Calculated properties

Formula	Space group	Case	Functional	Remark	Result
Ca₃Ga₄O₉	Cmm2, No. 35	-	r2SCAN	-	calcium phonon band centre 208 1/cm; gallium phonon band centre 251 1/cm; oxygen phonon band centre 443 1/cm
rhombohedral NdOF	-	valence-band holes	r²SCAN + SOC	-	thermopower at 600 K for a doping level of 1e+18 cm⁻³ 770 μV/K; thermopower at 600 K for a doping level of 1e+19 cm⁻³ 572 μV/K; thermopower at 600 K for a doping level of 1e+20 cm⁻³ 373 μV/K; thermopower at 600 K for a doping level of 1e+21 cm⁻³ 175 μV/K
TiWSe₂Te₂	P3m1, No. 156	-	r²SCAN+rVV10	-	wavenumber of the lowest-lying optical phonon at the Brillouin zone centre (negative if imaginary) 20.84 1/cm
Rb₂CuCl₄	Cmce, No. 64	calculated at 300 K	r²SCAN+rVV10	-	wavenumber below which vibrational modes carry 50% of the heat current 29 1/cm; wavenumber below which vibrational modes carry 90% of the heat current 80 1/cm
LuAgSe₂	P-3m1, No. 164	-	r2SCAN	-	EFG tensor eigenvalue Vzz for Se 1.30 ×10²¹ V/m²; η of the EFG at Se 0.00
L12 FePd₃	-	under biaxial strain of +4.5% in the (110) plane, other dimensions fixed	SevenNet-l3i5 (machine-learned potential)	-	wavenumber of the lowest-lying optical phonon at the Brillouin zone centre (negative if imaginary) 53.90 1/cm
NbRuB₃	Cmcm, No. 63	-	r2SCAN	-	DOS at EF 0.36 per eV per atom
Sc₂Te₂Se	Pbcn, No. 60	-	r²SCAN+rVV10	-	atomic volume 27.5 Å³/atom
BaCa₂YPd	P4/mmm, No. 123	-	r2SCAN	-	energy above the convex hull 91 meV per atom; cohesive energy of the solid 3.16 eV per atom; ρ 3.65 g/cm3
wurtzite AlN	P6₃mc, No. 186	Li on the Al site paired with Mg on the Al site	HSE06	-	binding energy of the complex ((Li_Al–Mg_Al)⁺ from Li_Al⁺ + Mg_Al⁰, energy released on pairing) 0.34 eV; binding energy of the complex ((Li_Al–Mg_Al)⁰ from Li_Al⁰ + Mg_Al⁰, energy released on pairing) 0.47 eV; binding energy of the complex ((Li_Al–Mg_Al)⁻ from Li_Al⁰ + Mg_Al⁻, energy released on pairing) 0.22 eV; binding energy of the complex ((Li_Al–Mg_Al)²⁻ from Li_Al⁻ + Mg_Al⁻, energy released on pairing) -0.27 eV; binding energy of the complex ((Li_Al–Mg_Al)³⁻ from Li_Al²⁻ + Mg_Al⁻, energy released on pairing) -1.17 eV
Fr₂HfS₃	Cmcm, No. 63	-	r²SCAN + SOC	-	r2SCAN+SOC band gap 2.41 eV
Zn₂Sn₅As₈	P-42m, No. 111	-	r²SCAN+rVV10	-	formation energy -0.16 eV per atom
Sr2TiF7	P21/c	-	r²SCAN+U	-	formation energy -4.05 eV per atom
HfV₂Te₄	C2/m, No. 12	-	r2SCAN	not the ground state; doubtful: it includes the strain energy of another functional's geometry	formation energy -0.66 eV per atom
Cu₂In₂Se₃S	C2, No. 5	valence-band holes	r²SCAN + SOC	The undoped crystal's own electrons and holes change the coefficient by 10 μV/K or more up to 10¹⁸ per cm³ at 300 K, up to 10¹⁹ at 600 K and up to 10²⁰ at 900 K, and the second set's often at heavier doping and lower temperature too. Those values, of which some even have their sign reversed, hang on the gap, and on giving electrons and holes the same relaxation time. r2SCAN usually makes a gap too narrow. HSE06 gives these bands a gap of 0.85 eV	thermopower at 600 K for a doping level of 1e+18 cm⁻³ -87 μV/K; thermopower at 600 K for a doping level of 1e+19 cm⁻³ 133 μV/K; thermopower at 600 K for a doping level of 1e+20 cm⁻³ 287 μV/K; thermopower at 600 K for a doping level of 1e+21 cm⁻³ 127 μV/K
Ba₃V₀.₅Nb₁.₅O₈	R-3m, No. 166	disordered solid solution	r2SCAN	-	atomic volume 17.0 Å³/atom